Computed values

## Sr2SmSbO6 (space group P21/c), Zr on Sm's site
HSE06 results
remark: 4f levels left out
(-/+) defect level above the top of the valence band: 4.50 eV
(-/+) defect level below the bottom of the conduction band: 1.13 eV

## O4SiZr (space group I41/amd), oxygen divacancy
r2SCAN results
(+/4+) defect level above the top of the valence band: 2.47 eV
(0/+) defect level above the top of the valence band: 3.09 eV
(2-/0) defect level above the top of the valence band: 4.99 eV
(3-/2-) defect level above the top of the valence band: 5.29 eV

## IrSb2 (space group P21/c), Ge on Sb's site, site 4e at 0.16 0.64 0.32
HSE06 results
(-/0) defect level above the top of the valence band: 0.00 eV
(-/0) defect level below the bottom of the conduction band: 0.76 eV

## bixbyite In2O3 (space group Ia-3), F on O's site next to interstitial F
HSE06 results
(0/+) defect level above the top of the valence band: 0.32 eV
(0/+) defect level below the bottom of the conduction band: 2.29 eV

## As4CdMgSi2 (space group I-4), Sm replacing Cd
HSE06 results
remark: 4f levels left out
(0/+) defect level above the top of the valence band: 1.72 eV
(0/+) defect level below the bottom of the conduction band: 0.16 eV

## I3NdO9 (space group P21/c), O self-interstitial
DD-RSH-CAM results
remark: 4f levels left out
(0/2+) defect level above the top of the valence band: 2.24 eV
(0/2+) defect level below the bottom of the conduction band: 4.07 eV
(2-/0) defect level above the top of the valence band: 3.33 eV
(2-/0) defect level below the bottom of the conduction band: 2.97 eV

## GaO glass (atomic ratio Ga:O = 40:60), Ag at an interstitial site, mean over sites
r2SCAN results
remark: the same calculation in HSE06 failed its lab check; a learned potential made the glass; only 3 of 6 sites gave a value
(-/+) defect level above the top of the valence band: 2.80 eV

## ordered ZnTe0.5Se0.5 (space group Cm), F replacing Te, site 2a at 0.43 0 0.8
HSE06 results
(-/+) defect level above the top of the valence band: 1.53 eV
(-/+) defect level below the bottom of the conduction band: 0.57 eV

## Y2ScInS6 (space group R3), Y vacancy, site 3a at 0 0 0.5
r2SCAN with HSE06 band edges results
remark: further charges may be stable
(+/3+) defect level above the top of the valence band: 0.65 eV
(+/3+) defect level below the bottom of the conduction band: 2.00 eV
(3-/+) defect level above the top of the valence band: 1.25 eV
(3-/+) defect level below the bottom of the conduction band: 1.40 eV

## LiNbO3-type GeO3Zn (space group R3c), missing O atom
DD-RSH-CAM results
remark: further charges may be stable
(0/2+) defect level above the top of the valence band: 3.81 eV
(0/2+) defect level below the bottom of the conduction band: 1.15 eV

## baddeleyite (O2Zr), complex formed by Al replacing Zr and C replacing O
PBE0 results
(2+/3+) defect level above the top of the valence band: 3.51 eV
(+/2+) defect level above the top of the valence band: 3.68 eV
(3-/+) defect level above the top of the valence band: 4.00 eV

## La3CuSiSe7 (space group P63), interstitial H
r2SCAN+rVV10 with HSE06 band edges results
remark: further charges may be stable
(-/+) defect level above the top of the valence band: 1.02 eV
(-/+) defect level below the bottom of the conduction band: 1.26 eV

## As3Be2PSn2 (space group C2), Sb replacing Sn
HSE06 results
(0/+) defect level above the top of the valence band: 1.09 eV
(0/+) defect level below the bottom of the conduction band: 0.27 eV

## BeO (space group P42/mnm), Be self-interstitial
HSE06 results
remark: further charges may be stable
(4-/3-) defect level above the top of the valence band: 8.17 eV
(4-/3-) defect level below the bottom of the conduction band: 0.97 eV

## ordered W0.25Mo0.75S2 (space group P-6m2), missing S atom, site 2h at 1/3 2/3 0.44
r2SCAN+rVV10 with HSE06 band edges results
(-/0) defect level above the top of the valence band: 0.94 eV
(-/0) defect level below the bottom of the conduction band: 0.46 eV

## B2O5Pb2 (space group P1), Eu replacing Pb, site 1a at 0.66 0.47 0.66
r2SCAN with HSE06 band edges results
(0/+) defect level above the top of the valence band: 1.77 eV
(0/+) defect level below the bottom of the conduction band: 1.99 eV
(-/0) defect level above the top of the valence band: 3.62 eV
(-/0) defect level below the bottom of the conduction band: 0.14 eV